Crystal & Symmetry & Theory & Result \\
\hline
Y3Fe2Ge7 & Cmmm & r²SCAN & distance to the convex hull 60 meV per atom; atomization energy per atom 4.55 eV/atom; density of states at the Fermi level 0.49 per eV per atom; bare Sommerfeld coefficient 13.8 mJ/(mol K²); crystallographic density D$_x$ 6.62 g/cm³ \\
TmCu4Ag & F-43m & r²SCAN & distance to the convex hull 0.0 meV per atom; density of states at the Fermi level 0.56 per eV per atom; bare Sommerfeld coefficient 7.98 mJ/(mol K²); crystallographic density D$_x$ 10.16 g/cm³ \\
Mg$_2$FeO$_4$ & Fd$\bar{3}$m & r2SCAN+U & distance to the convex hull 147 meV per atom; density of states at the Fermi level 0.57 per eV per atom; bare Sommerfeld coefficient 9.45 mJ/(mol K²); crystallographic density D$_x$ 3.83 g/cm³ \\
LuIrGe & Pnma & r²SCAN & distance to the convex hull 0.0 meV per atom; atomization energy per atom 6.13 eV/atom; density of states at the Fermi level 0.28 per eV per atom; bare Sommerfeld coefficient 1.95 mJ/(mol K²); crystallographic density D$_x$ 13.7 g/cm³; formation energy with SOC -1.013 eV/atom \\